compound	space group	system	functional	result	expt.
Ga4AlN2As3	R3m	+1% biaxial strain in the (0001) plane, other dimensions held	PET-OMat-S (machine-learned potential)	total energy per atom referenced to zero strain 1.962 meV atom⁻¹; ⟨σ$_{∥}$⟩ (tension positive) 1.645 GPa	-
LiGaSi$_{2}$O$_{6}$	C2/c	-	DFT-r2SCAN	effective mass of electrons at an angle of 7° to the crystallographic a axis 0.43 m_0; m$_{e}$* along b 0.46 m_0; electron effective mass at 7° from the normal to the ab plane 0.50 m_0	-
indium oxide	R$\bar{3}$	-	DFT-HSE06	calculated E$_{g}$ 2.74 eV	In2O3 (cubic, Ia-3): band gap 2.8 eV (direct)
Cu3Ti2Ta2O12	C2/m	-	DFT-HSE06	calculated E$_{g}$^dir 3.40 eV; calculated band gap with SOC 3.24 eV	-